First-principles data

PBEsol on HSE06 bands+SOC run on ordered GaAs0.875P0.125 [F-43m, No. 216], holes in the valence band finished: maximum phonon energy = 42 meV
r2SCAN meta-GGA run on In5Pd4Ni [P4/mmm, No. 123] finished: crystallographic density Dx = 10.36 g/cc, E_hull (compound itself excluded from the hull) = 35 meV atom⁻¹, atomization energy per atom = 3.78 eV per atom, DOS at the Fermi level = 0.33 per eV per atom
r²SCAN+rVV10 run on amorphous C32Si29N26H13 (density 2.337 g/cm³) (remark: a learned potential made the glass; this method failed its lab check; its conductivities tend to be low) finished: diffuson thermal conductivity (Allen-Feldman) at 300 K = 1.03 W m-1 K-1, thermal diffusivity (300 K) = 0.558 mm²/s
r2SCAN meta-GGA run on Sn12Au4La [Im-3, No. 204] finished: imaginary dielectric function ε2 (interband only) at 3 eV = 15, imaginary dielectric function ε2 (interband only) at 5 eV = 4.9
r2SCAN meta-GGA run on Au2Pt2La7 [Imm2, No. 44] finished: 5d-projected electron count per La site in the occupied bands = 2.2, occupied La 5d band center relative to the Fermi level = -1.73 eV, 4f-projected electron count per La site in the occupied bands = 0.1, occupied La 4f band center relative to the Fermi level = -1.89 eV, 5d-projected electron count per Pt site in the occupied bands = 8.9, occupied Pt 5d band center relative to the Fermi level = -3.54 eV
r2SCAN meta-GGA run on PtNaPS4 [I4/mcm, No. 140] finished: shortest P–S distance = 2.06 Å, shortest Pt–S distance = 2.33 Å, shortest Na–S distance = 3.11 Å
r2SCAN meta-GGA run on RuOF3 [P212121, No. 19] finished: bulk modulus B = 38 GPa
r²SCAN+rVV10 run on CaAgSb [P21/m] finished: mean atoms-in-molecules (AIM) basin volume for Ca = 14.6 Å3, mean atoms-in-molecules (AIM) basin volume for Ag = 23.0 Å3, mean atoms-in-molecules (AIM) basin volume for Sb = 35.7 Å3
DFT (PBEsol) run on InPS2Se2 [P1] (remark: doubtful) finished: directionally averaged hole effective mass (harmonic mean) = 0.726 m_e
r²SCAN+rVV10 run on BiAgKCl6 [C2, No. 5] finished: cell volume per atom = 30.1 Å^3/atom
r²SCAN+rVV10 run on C6H14CuN2O6 [P21, No. 4] finished: shear modulus μ = 10.8 GPa, Young's modulus E = 27.7 GPa, Poisson's coefficient ν = 0.28, crystallographic density Dx = 1.93 g/cc, incompressibility K = 20.0 GPa, A^U = 1.0
r2SCAN meta-GGA run on CaLaCu3 [Cmcm] finished: optical dielectric constant (real part, 633 nm) = -11, Im(ε) at 633 nm = 8.5
isotropic Eliashberg theory in r²SCAN run on NbV2 [Fd-3m], spin-orbit: if heavy finished: Tc (iso. Eliashberg, r2SCAN, incl. any SOC correction) = 15.3 K
r²SCAN+rVV10 run on (C6H10N2)Br2 [P-1, No. 2] finished: formation energy relative to the convex hull = 145 meV atom⁻¹, atomization energy per atom = 4.35 eV per atom, crystallographic density Dx = 2.15 g/cc
r²SCAN+rVV10 run on In3Te4 [R-3m, No. 166], dilute solid solution of niobium (remark: it replaces In; with a chemical potential of -0.52 eV for the replaced atom) finished: impurity solution energy relative to its pure element = 0.01 eV
r²SCAN+SOC run on CoTaSi [Pnma, No. 62], holes in the valence band (remark: The undoped crystal's own electrons and holes change the coefficient by 10 μV/K or more up to 10²¹ per cm³ at 300 K, up to 10²¹ at 600 K and up to 10²¹ at 900 K, and the second set's often at heavier doping and lower temperature too. Those values, of which some even have their sign reversed, hang on the overlap, and on giving electrons and holes the same relaxation time. HSE06 gives these bands no gap) finished: Seebeck coefficient α for a doping density of 1e+18/cm³ at 300 K = 8 μV K⁻¹, Seebeck coefficient α for a doping density of 1e+19/cm³ at 300 K = 8 μV K⁻¹, Seebeck coefficient α for a doping density of 1e+20/cm³ at 300 K = 10 μV K⁻¹, Seebeck coefficient α for a doping density of 1e+21/cm³ at 300 K = 14 μV K⁻¹
r2SCAN meta-GGA run on Ni5V [Cmmm, No. 65] finished: cell volume per atom = 10.7 Å^3/atom
r2SCAN meta-GGA run on AgCuAuI2Br2 [C2], 1 + 1 superlattice finished: heat of formation = -0.33 eV per atom
HSE06 hybrid DFT run on film of MgGeAs2(001) (I-42d) on CdS(100) (F-43m) (remark: not checked against measurements) finished: valence band offset ΔEv (positive if lower in the substrate) = 1.02 eV, conduction band offset ΔEc (positive if lower in the substrate) = 0.44 eV
vdW-DF-cx run on ordered Sr0.75Ca0.25Sb2 [Cm, No. 8] finished: heat of formation = -0.76 eV per atom
HSE06 hybrid DFT run on Ga2MnMgO6 [R3, No. 146], (11-20)-oriented surface, outermost layer O, subsurface O, O and MgMnGa2, from the bulk band edges finished: surface electron affinity (EA) = 4.54 eV
r²SCAN+rVV10 run on Pt3P2S8 [P-3m1, No. 164] finished: electron DOS effective mass = 1.2 m_e, 300 K effective density of conduction-band states NC = 3.2e+19 cm⁻³, energy of the next conduction band above the lowest one = 0.54 eV, effective mass of a hole (m*h) = 2.7 m_e, hole DOS effective mass = 5.5 m_e, VB effective density of states at 300 K = 3.2e+20 cm⁻³
r²SCAN with hybrid band edges run on a-Si0.8Al0.2O1.38N0.35/monolayer MoS2 gate stack (remark: a learned potential made the glass; this method failed its lab check) finished: valence band offset (barrier for holes) = 2.90 eV
r²SCAN+rVV10 run on EuCl2 [Pnma], (100) surface, ending in Cl over Cl and 2 Eu, from the bulk band edges finished: surface ionization energy = 3.90 eV